When the (100) facet of Sn₅Cu₂Pt₃Hf₃Sc₂ [#5] is calculated with r²SCAN, the surface energy γ is 1.89 J m⁻².
We ran HSE06 on an In-on-Ag antisite defect in ordered AgIn₀.₅Al₀.₅O₂ [#164] (remark: further charges may be stable) and found that its (1+/2+) defect level above the top of the valence band is 0.81 eV, its (1+/2+) defect level below the bottom of the conduction band is 1.24 eV, its (0/1+) defect level above the top of the valence band is 1.20 eV and its donor ionization energy (0/1+) is 0.85 eV.